DFT results

[MACE-MPA-0 (machine-learned potential)] ordered SrHf0.5Zr0.5O3 (space group Amm2): cell volume = 291.1 Å³, number of atoms in the cell = 20
[PET-OMat-S (machine-learned potential)] IrPdGe2 (space group P2_1): cell volume = 123.9 Å³, number of atoms in the cell = 8